Calculated properties

| Formula | Space group | Method | Sommerfeld constant [mJ/(mol K²)] |
|---|---|---|---|
| MoIrCo$_6$ | P4/mmm, no. 123 | PBEsol+DMFT | 58.200 |